Computed values

At the PBEsol level, ZrTiMoPd (No. 216) shows an average DOS within approximately ±0.2 eV of the Fermi level of 0.493 states/eV per atom, a ⟨vF⟩ of 3.740 10⁵ m/s, a VRH shear modulus G of 70.28 GPa, a Hill Young's modulus EH of 185.9 GPa, an elastic stiffness coefficient c11 of 279.9 GPa and an elastic stiffness coefficient c12 of 122.1 GPa.

According to HSEsol, the (1 1 0) face of FeRh5Ga4 (No. 123) (6.3 Å film) has an average DOS within approximately ±0.2 eV of the Fermi level of 0.329 states/eV per atom, a spin polarisation near the Fermi level of -32.27 % and a largest local spin magnetic moment μ_spin of 3.717 Bohr magnetons.

At the r2SCAN+SOC level, NbAu5 (No. 65) shows an average DOS within approximately ±0.2 eV of the Fermi level of 0.796 states/eV per atom.

At the vdW-DF2 level, Ta3Co2Mo4 (P-3m1) shows an average DOS within approximately ±0.2 eV of the Fermi level of 0.998 states/eV per atom, a spin polarisation near the Fermi level of 14.21 % and a largest local spin magnetic moment μ_spin of 1.322 Bohr magnetons.

At the BEEF-vdW level, Co6PtNi (No. 12) shows an average DOS within approximately ±0.2 eV of the Fermi level of 1.039 states/eV per atom, a spin polarisation near the Fermi level of -72.37 % and a largest local spin magnetic moment μ_spin of 1.712 Bohr magnetons.

According to vdW-DF-cx, SrCu (No. 139) has an average DOS within approximately ±0.2 eV of the Fermi level of 0.419 states/eV per atom and an E − E(P63/mmc) of 164.4 meV/atom.

At the HISS level, NbW2S4Te2 (No. 8) (at 3 GPa) shows an average DOS within approximately ±0.2 eV of the Fermi level of 0.260 states/eV per atom.

According to r2SCAN, Cs2KVBr6 (Fm-3m) (on the lattice of Cs2KVCl6) (remark: doubtful: the average over energy may be far from the value at the Fermi level itself, and can even change the other way) has an average DOS within approximately ±0.2 eV of the Fermi level of 0.720 states/eV per atom.

At the BLYP level, A15 Ti3Pt (+4.5% shear strain between [001] and [110]) shows an average DOS within approximately ±0.2 eV of the Fermi level of 1.359 states/eV per atom, an energy relative to the unstrained structure of 3.995 meV/atom and a shear stress of 1.886 GPa.

At the r2SCAN-L level, Au2CuIn (No. 139) shows an average DOS within approximately ±0.2 eV of the Fermi level of 0.278 states/eV per atom and a ⟨vF⟩ of 13.28 10⁵ m/s.

At the rev-vdW-DF2 level, TiTaNbMo3 (No. 35) shows an average DOS within approximately ±0.2 eV of the Fermi level of 0.948 states/eV per atom.

At the r2SCAN level, VAu3 (No. 139) (remark: not the ground state) shows an average DOS within approximately ±0.2 eV of the Fermi level of 0.737 states/eV per atom, a ⟨vF⟩ of 3.352 10⁵ m/s, a spin polarisation near the Fermi level of 44.54 % and a largest local spin magnetic moment μ_spin of 2.469 Bohr magnetons.

At the r2SCAN level, L12-ordered CrPt3 (+2.25% biaxial strain in the (110) plane) shows an average DOS within approximately ±0.2 eV of the Fermi level of 1.277 states/eV per atom, a ⟨vF⟩ of 3.067 10⁵ m/s, a spin polarisation near the Fermi level of 49.17 %, a largest local spin magnetic moment μ_spin of 3.239 Bohr magnetons, an energy relative to the unstrained structure of 17.71 meV/atom and a mean in-plane normal stress in the tension-positive convention of 8.441 GPa. When unstrained CrPt3 (Pm-3m) is measured, the ordered moment is 2.22 μB (for Cr, 300 K, ordered alloy).

At the LDA level, ordered GaP0.75As0.25 (No. 166) (on the lattice of In4P3As) shows an average DOS within approximately ±0.2 eV of the Fermi level of 0.504 states/eV per atom.

At the LDA level, CsMnVCl6 (No. 149) shows an average DOS within approximately ±0.2 eV of the Fermi level of 0.778 states/eV per atom, a spin polarisation near the Fermi level of 100 % and a largest local spin magnetic moment μ_spin of 4.270 Bohr magnetons.

According to PBEsol, Ti4ZnAlN2 (No. 187) has an average DOS within approximately ±0.2 eV of the Fermi level of 0.421 states/eV per atom, a VRH shear modulus G of 113.7 GPa, a Hill Young's modulus EH of 275.7 GPa, an elastic stiffness coefficient c11 of 317.6 GPa, an elastic stiffness coefficient c12 of 72.93 GPa and an elastic stiffness coefficient c13 of 95.07 GPa.